Computed values

| Crystal | Space group | Case | Method | Remark | Result | measured |
|---|---|---|---|---|---|---|
| tetragonal ZrO2(001)/cubic Sc4C3(100) | - | - | r2SCAN+rVV10 with HSE06 band edges | - | Ev(ZrO2) - Ev(Sc4C3) -4.47 eV; Ec(ZrO2) - Ec(Sc4C3) 0.26 eV | - |
| Ba3ZnTiWO9 | P63mc | - | DFT (r2SCAN) | - | electron occupation of the 5p subshell per barium atom 5.9; barium 5p band centre (filled states only, valence band top at zero) -10.54 eV; electron occupation of the 3d subshell per zinc atom 10; zinc 3d band centre (filled states only, valence band top at zero) -4.17 eV; electron occupation of the 3d subshell per titanium atom 2.1; titanium 3d band centre (filled states only, valence band top at zero) -2.54 eV | - |
| Ag3GeF7 | #8 | - | r2SCAN with spin–orbit coupling | The undoped crystal's own electrons and holes change the coefficient by 10 μV/K or more up to 10¹⁹ per cm³ at 900 K, and the second set's often at heavier doping and lower temperature too. Those values hang on the gap, and on giving electrons and holes the same relaxation time. r2SCAN usually makes a gap too narrow. HSE06 gives these bands a gap of 2.51 eV; The holes are so heavy that they may hop rather than move in bands, which the calculation assumes | intrinsic Seebeck coefficient at 900 K with DOS scattering -656 uV/K | - |
| Y2CF2 | #164 | p-type conduction | r2SCAN with spin–orbit coupling | The undoped crystal's own electrons and holes change the coefficient by 10 μV/K or more up to 10¹⁸ per cm³ at 900 K, and the second set's often at heavier doping and lower temperature too. Those values hang on the gap, and on giving electrons and holes the same relaxation time. r2SCAN usually makes a gap too narrow. HSE06 gives these bands a gap of 1.94 eV | Seebeck coefficient S at T = 900 K and doping concentration 1e+18 cm⁻³ 806 uV/K; Seebeck coefficient S at T = 900 K and doping concentration 1e+19 cm⁻³ 668 uV/K; Seebeck coefficient S at T = 900 K and doping concentration 1e+20 cm⁻³ 470 uV/K; Seebeck coefficient S at T = 900 K and doping concentration 1e+21 cm⁻³ 273 uV/K | - |
| InCu2Mg3 | #123 | - | DFT (LDA) | - | mean atomic volume 16.8 Å³ per atom | - |
| Y3Te4 | #55 | - | r2SCAN+rVV10 | - | plasma frequency ωp 2.19 eV; rms Fermi velocity ⟨v_F²⟩^(1/2) 4.92 ×10⁵ m/s; bulk resistivity × electron mean free path 51.7 ×10⁻¹⁶ Ω m²; plasma frequency along the direction where it is lowest 1.67 eV; maximum plasma energy ħω_p 2.97 eV; electrical resistivity times electron mean free path (ρ·λ) for transport along the best axis 28.2 ×10⁻¹⁶ Ω m² | - |
| Na5Pu3O12 | P-62m | - | r2SCAN+U | - | size of the spin moment per plutonium atom with spin-orbit interaction included 1.51 μ_B; total spin moment (SOC included) 4.68 μB per formula unit | - |
| Fr3Ag2Br7 | I4/mmm | - | r2SCAN+rVV10 | - | electron occupation of the 4d subshell per silver atom 9.6; Ag 4d-band center vs. EF (occupied states) -3.64 eV; electron occupation of the 4p subshell per bromine atom 5.6; Br 4p-band center vs. EF (occupied states) -1.79 eV | - |
| AsSeS | #12 | - | r2SCAN+rVV10 shifted to the HSE06 gap | - | theoretical blueshift of the absorption onset from the bandgap 0.52 eV; photon energy hν at the 10 per micron onset of direct absorption 2.09 eV; α_direct at λ = 589 nm 11 per μm; ideal solar conversion efficiency of a 0.5 micron thick PV cell without phonon-assisted absorption 15.6 % | - |
| Sn3AsSe2 | #139 | - | r2SCAN+rVV10 | - | volume-normalised absorption cross-section of a small spherical particle in water over 400–700 nm 9.2 μm²/μm³; volume-normalised absorption cross-section of a small spherical particle in water over 700–1350 nm 3.2 μm²/μm³ | - |
| K2CdGeS4 | C2 | - | DFT (r2SCAN) | - | theoretical electronic band gap 2.80 eV | - |
| Y4Zr3O12 | P1 | at 300 K | DFT (r2SCAN) | - | Λ_median of heat-carrying phonons 31 nm; median phonon group velocity (heat-carrying modes) 3.9 km s⁻¹; median phonon lifetime (heat-carrying modes) 6.4 ps | - |
| ZnKAs | #194 | - | evGW0 from r2SCAN | - | lowest direct quasiparticle bandgap at the evGW₀ level 1.55 eV | - |
| AsP7S12 | P1 | - | rVV10 | - | compression modulus 21 GPa | - |
| In5Ge | #65 | - | DFT (r2SCAN) | - | plasma frequency ωp 7.89 eV; rms Fermi velocity ⟨v_F²⟩^(1/2) 11.6 ×10⁵ m/s; bulk resistivity × electron mean free path 9.79 ×10⁻¹⁶ Ω m²; plasma frequency along the direction where it is lowest 5.83 eV; maximum plasma energy ħω_p 9.03 eV; electrical resistivity times electron mean free path (ρ·λ) for transport along the best axis 7.69 ×10⁻¹⁶ Ω m² | - |
| arsenic monoselenide | #14 | -1% strain applied along the [010] axis | SCAN0 | - | theoretical lowest direct band-gap energy E_dir 2.923 eV | - |
| InGaN2 | Cc | neutral In vacancy (site 1 of 2), 32-atom cell | DFT (r2SCAN) | - | mean outward relaxation of the nearest neighbours around the defect 0.160 Å; maximum host-atom displacement 0.241 Å | - |
| TlCs2F6 | #225 | - | DFT (r2SCAN) | - | mean local plus induced spin moment per F atom 0.14 μ_B | - |
| InNi2Ce2 | #127 | - | DFT (r2SCAN) | - | elastic shear modulus 33.2 GPa; Young's modulus E 88.6 GPa; Poisson's ratio 0.34; mass per unit volume 8.38 g/cc; bulk modulus B 90.4 GPa; A^U 0.46 | - |
| P-4m2 AlGaAs2(100) [zincblende (110)] on I-42d CuGaSe2(110) | - | - | r2SCAN+rVV10 | - | work of separation 1.55 J/m²; closest atomic contact across the interface 2.33 Å; interfacial dipole -0.04 eV | - |
| Cu2SiO3 | #44 | - | DFT (r2SCAN) | - | mean atomic volume 11.1 Å³ per atom | - |
| AgSbTeO6 | #163 | 600 K | DFT (r2SCAN) | - | phonon thermal conductivity in the a direction inside one 100 nm grain 2.6 W/(m·K); b-axis lattice thermal conductivity of a single 100 nm grain 2.6 W/(m·K); lattice thermal conductivity along the c axis within a single 100 nm grain 0.54 W/(m·K) | - |
| beta-gallia | - | - | GW (G0W0@r2SCAN) | - | theoretical electronic band gap 4.83 eV | band gap 4.7 eV (β) |
| Rh2Mg2Si | #127 | - | DFT (r2SCAN) | - | worst-axis resistivity scaling figure of merit ρ0 × λ 20.8 ×10⁻¹⁶ Ω m² | - |